C2CuN4Sc (R-3m) | r2SCAN+D4 | conventional cell volume (hexagonal axes, Z = 3): 307.7 Å³